Computed values

| Crystal | Space group | Theory | Remark | Result | lab value |
|---|---|---|---|---|---|
| celsian (barium aluminosilicate) | - | r2SCAN meta-GGA | - | energy above the convex hull 0.0 meV atom⁻¹; E_coh per atom 6.45 eV/atom; volumetric mass density 3.37 g/cm³ | density 3.31 g/cm³ (celsian, natural mineral, 95 mol% celsian) |
| FeCr2O8(NO2) | #12 | r²SCAN+U+rVV10 | - | energy above the convex hull 65 meV atom⁻¹; volumetric mass density 3.19 g/cm³ | - |
| BaCaFeF7 | #13 | r²SCAN+U | - | energy above the convex hull 3 meV atom⁻¹; volumetric mass density 4.31 g/cm³ | - |
| YInGa2S6 | #15 | r2SCAN meta-GGA | - | energy above the convex hull 51 meV atom⁻¹; E_coh per atom 4.15 eV/atom; volumetric mass density 3.90 g/cm³ | - |
| BaB2S4 | #167 | r²SCAN+rVV10 | - | energy above the convex hull 32 meV atom⁻¹; E_coh per atom 5.01 eV/atom; volumetric mass density 2.84 g/cm³ | - |
| Ce4O4Br3Cl | #38 | r²SCAN+rVV10 | - | energy above the convex hull 4 meV atom⁻¹; E_coh per atom 6.16 eV/atom; volumetric mass density 6.17 g/cm³ | - |
| RbVBrCl4 | C2/m | r²SCAN+U+rVV10 | - | energy above the convex hull 108 meV atom⁻¹; volumetric mass density 2.56 g/cm³ | - |
| alpha-YSF | P4/nmm | r2SCAN meta-GGA | - | energy above the convex hull 0.0 meV atom⁻¹; E_coh per atom 6.00 eV/atom; volumetric mass density 4.78 g/cm³ | density 4.79 g/cm³ (tetragonal PbFCl type, X-ray density) |
| Ba4Eu4Zn3PtO15 | #186 | r2SCAN meta-GGA | - | energy above the convex hull 7 meV atom⁻¹; E_coh per atom 5.08 eV/atom; volumetric mass density 7.50 g/cm³; energy of formation including the spin-orbit interaction -2.513 eV/atom | - |
| Rb2Mn2InCl7 | #139 | r²SCAN+U+rVV10 | - | energy above the convex hull 23 meV atom⁻¹; volumetric mass density 3.29 g/cm³ | - |
| HgIn2Te3Se | #1 | r²SCAN+rVV10 | - | energy above the convex hull 8 meV atom⁻¹; E_coh per atom 2.74 eV/atom; volumetric mass density 6.31 g/cm³; energy of formation including the spin-orbit interaction -0.422 eV/atom | - |
| Ba2Bi2CuMgF14 | #15 | r2SCAN meta-GGA | - | energy above the convex hull 65 meV atom⁻¹; E_coh per atom 4.44 eV/atom; volumetric mass density 5.73 g/cm³; energy of formation including the spin-orbit interaction -3.055 eV/atom | - |
| AsSF | #11 | r²SCAN+rVV10 | - | energy above the convex hull 54 meV atom⁻¹; E_coh per atom 3.40 eV/atom; volumetric mass density 3.38 g/cm³ | - |
| MgMn2F6 | #136 | r²SCAN+U | - | energy above the convex hull 6 meV atom⁻¹; volumetric mass density 3.70 g/cm³ | - |
| C10H9N3O2 | #2 | r²SCAN+rVV10 | - | energy above the convex hull 394 meV atom⁻¹; E_coh per atom 4.93 eV/atom; volumetric mass density 1.50 g/cm³ | - |
| Ba2SmBiO6 | R-3 | r2SCAN meta-GGA | 4f levels left out | energy above the convex hull 0.0 meV atom⁻¹; volumetric mass density 7.39 g/cm³; energy of formation including the spin-orbit interaction -2.584 eV/atom | - |
| Sr2TaO3N | #63 | r2SCAN meta-GGA | - | energy above the convex hull 0.0 meV atom⁻¹; E_coh per atom 6.35 eV/atom; volumetric mass density 6.72 g/cm³; energy of formation including the spin-orbit interaction -2.792 eV/atom | - |
| Tl2HgPuSe4 | #10 | r²SCAN+rVV10 | - | energy above the convex hull 59 meV atom⁻¹; E_coh per atom 3.30 eV/atom; volumetric mass density 8.69 g/cm³; energy of formation including the spin-orbit interaction -0.762 eV/atom | - |
| K2Co2PdSe4 | #69 | r2SCAN meta-GGA | - | energy above the convex hull 66 meV atom⁻¹; E_coh per atom 3.50 eV/atom; volumetric mass density 4.69 g/cm³ | - |
| potassium hexafluorophosphate (KPF6) | #225 | r2SCAN meta-GGA | - | energy above the convex hull 32 meV atom⁻¹; E_coh per atom 4.18 eV/atom; volumetric mass density 1.99 g/cm³ | KPF6 (phase not stated): density 2.591 g/cm³ |
| C11H19NO5 | P21 | r²SCAN+rVV10 | - | energy above the convex hull 145 meV atom⁻¹; E_coh per atom 4.51 eV/atom; volumetric mass density 1.38 g/cm³ | - |
| CsBiZnTe3 | Cmcm | r²SCAN+rVV10 | - | energy above the convex hull 1 meV atom⁻¹; E_coh per atom 2.77 eV/atom; volumetric mass density 6.02 g/cm³; energy of formation including the spin-orbit interaction -0.637 eV/atom | - |
| Fr2KLaF6 | #225 | r2SCAN meta-GGA | - | energy above the convex hull 15 meV atom⁻¹; volumetric mass density 5.27 g/cm³; energy of formation including the spin-orbit interaction -3.504 eV/atom | - |
| K2PuBr4Cl2 | #12 | r²SCAN+U | - | energy above the convex hull 20 meV atom⁻¹; volumetric mass density 3.86 g/cm³ | - |